Calculated properties

crystal  space group  theory  work of adhesion on sapphire(0001) (r2SCAN) [J/m²]  W_adh/(2γ_film) on a sapphire(0001) substrate calculated with r²SCAN
FeCo2Sn3  Pmma  DFT-r2SCAN  0.89  0.36